First-principles data

- monoclinic Cl5 Li1 Pu1 Tl1 (space group C2/c): r2SCAN+rVV10 plutonium site moment 4.70 μB